Calculated properties

Formula  Space group  Theory  Result  experiment
MgPdSn2  Cmcm  r2SCAN meta-GGA  distance to the convex hull 92 meV atom⁻¹; crystal binding energy relative to isolated atoms 3.40 eV/atom; DOS at E<sub>F</sub> 0.33 per eV per atom; unrenormalised electronic heat capacity coefficient 3.12 mJ/(mol K²); D<sub>calc</sub> 7.08 g cm⁻³; E<sub>form</sub> (SOC) -0.316 eV/atom  -
TiNiIr  P63/mmc  r2SCAN meta-GGA  distance to the convex hull 0.0 meV atom⁻¹; crystal binding energy relative to isolated atoms 6.21 eV/atom; DOS at E<sub>F</sub> 0.60 per eV per atom; unrenormalised electronic heat capacity coefficient 4.23 mJ/(mol K²); D<sub>calc</sub> 12.56 g cm⁻³; E<sub>form</sub> (SOC) -0.716 eV/atom  -
terbium tetraboride (TbB<sub>4</sub>)  P4/mbm  r2SCAN meta-GGA  distance to the convex hull 0.0 meV atom⁻¹; DOS at E<sub>F</sub> 0.09 per eV per atom; unrenormalised electronic heat capacity coefficient 1.10 mJ/(mol K²); D<sub>calc</sub> 6.60 g cm⁻³  density 6.58 g/cm³ (tetragonal, theoretical density)
PdMg<sub>3</sub>Sc<sub>4</sub>  P4/mmm  r2SCAN meta-GGA  distance to the convex hull 25 meV atom⁻¹; crystal binding energy relative to isolated atoms 3.42 eV/atom; DOS at E<sub>F</sub> 0.69 per eV per atom; unrenormalised electronic heat capacity coefficient 13.04 mJ/(mol K²); D<sub>calc</sub> 3.42 g cm⁻³  -
Pd<sub>12</sub>W  Im-3  r2SCAN meta-GGA  distance to the convex hull 69 meV atom⁻¹; crystal binding energy relative to isolated atoms 4.40 eV/atom; DOS at E<sub>F</sub> 0.76 per eV per atom; unrenormalised electronic heat capacity coefficient 23.3 mJ/(mol K²); D<sub>calc</sub> 12.04 g cm⁻³; E<sub>form</sub> (SOC) -0.003 eV/atom  -
AgIrSc<sub>3</sub>  Cmcm  r2SCAN meta-GGA  distance to the convex hull 84 meV atom⁻¹; crystal binding energy relative to isolated atoms 4.96 eV/atom; DOS at E<sub>F</sub> 0.58 per eV per atom; unrenormalised electronic heat capacity coefficient 6.80 mJ/(mol K²); D<sub>calc</sub> 7.49 g cm⁻³; E<sub>form</sub> (SOC) -0.545 eV/atom  -
In<sub>2</sub>Au<sub>5</sub>Ca  Immm  r2SCAN meta-GGA  distance to the convex hull 58 meV atom⁻¹; crystal binding energy relative to isolated atoms 3.40 eV/atom; DOS at E<sub>F</sub> 0.31 per eV per atom; unrenormalised electronic heat capacity coefficient 5.92 mJ/(mol K²); D<sub>calc</sub> 11.97 g cm⁻³; E<sub>form</sub> (SOC) -0.402 eV/atom  -
ordered Zr<sub>0.5</sub>Ti<sub>1.5</sub>C  P-3m1  r2SCAN meta-GGA  distance to the convex hull 78 meV atom⁻¹; crystal binding energy relative to isolated atoms 6.50 eV/atom; DOS at E<sub>F</sub> 0.55 per eV per atom; unrenormalised electronic heat capacity coefficient 3.90 mJ/(mol K²); D<sub>calc</sub> 4.99 g cm⁻³  -
La2MgPd4Sb3  P-4m2  r2SCAN meta-GGA  distance to the convex hull 31 meV atom⁻¹; crystal binding energy relative to isolated atoms 4.34 eV/atom; DOS at E<sub>F</sub> 0.48 per eV per atom; unrenormalised electronic heat capacity coefficient 11.3 mJ/(mol K²); D<sub>calc</sub> 8.12 g cm⁻³; E<sub>form</sub> (SOC) -0.978 eV/atom  -
Mg8IrAg2  C2/m  r2SCAN meta-GGA  distance to the convex hull 44 meV atom⁻¹; crystal binding energy relative to isolated atoms 2.59 eV/atom; DOS at E<sub>F</sub> 0.34 per eV per atom; unrenormalised electronic heat capacity coefficient 8.9 mJ/(mol K²); D<sub>calc</sub> 4.71 g cm⁻³; E<sub>form</sub> (SOC) -0.177 eV/atom  -
Ir<sub>3</sub>Ni<sub>2</sub>Ca  P6/mmm  r2SCAN meta-GGA  distance to the convex hull 71 meV atom⁻¹; crystal binding energy relative to isolated atoms 5.67 eV/atom; DOS at E<sub>F</sub> 0.88 per eV per atom; unrenormalised electronic heat capacity coefficient 12.48 mJ/(mol K²); D<sub>calc</sub> 12.95 g cm⁻³; E<sub>form</sub> (SOC) -0.226 eV/atom  -
Al<sub>3</sub>Fe<sub>4</sub>Ta  P4/mmm  r2SCAN meta-GGA  distance to the convex hull 83 meV atom⁻¹; crystal binding energy relative to isolated atoms 4.87 eV/atom; DOS at E<sub>F</sub> 0.25 per eV per atom; unrenormalised electronic heat capacity coefficient 4.72 mJ/(mol K²); D<sub>calc</sub> 7.83 g cm⁻³; E<sub>form</sub> (SOC) -0.196 eV/atom  -